First-principles data

DFT-PBEsol run on Cs2NaBiBr6 [Fm-3m] finished: unit-cell volume (Z = 4) = 1469 Å³
PET-OMAD-S (machine-learned potential) run on K4Pb2S2TeSe [Pm] finished: unit-cell volume = 369.8 Å³, number of formula units Z = 1
DFT-PBEsol run on Ag2CuNbTe4 [P-42m] finished: conventional cell volume (Z = 1) = 231.5 Å³
r2SCAN+rVV10 run on rubidium tin triiodide [R3c] finished: unit-cell volume (hexagonal axes, Z = 6) = 1351 Å³
SevenNet-0 (machine-learned potential) run on TiV2Mn [Immm] (remark: doubtful: it relaxed to a cell whose proportions differ from the given one's by over 8%) finished: volume of the unit cell (8 atoms) = 106.3 Å³, volume per atom = 13.29 Å³
revPBE+D3 run on triiron aluminide [Fm-3m] finished: unit cell volume (16 atoms) = 182.2 Å³
PBE+D3(BJ) run on Sc2SeTe2 [R3m] finished: unit cell volume (hexagonal axes) = 404.0 Å³, number of atoms in the cell = 15
DFT (r2SCAN) run on Mn5Fe13Ga7Ge3 [Pmm2] finished: unit cell volume = 358.7 Å³, number of atoms in the cell = 28
r2SCAN+rVV10 run on La4BiAs3 [I4/mmm] finished: conventional cell volume = 499.2 Å³, number of formula units Z = 2
r2SCAN-L run on HfV3C4 [Pm-3m] finished: unit-cell volume (Z = 1) = 79.66 Å³, volume per atom = 9.957 Å³
DFT (r2SCAN) run on CaPdGa6 [P4/mmm] finished: unit cell volume = 150.1 Å³, number of atoms in the cell = 8, volume per atom = 18.77 Å³
PBE+D3(BJ) run on GaTaSe4 [P2/m] finished: cell volume = 134.5 Å³, number of atoms in the cell = 6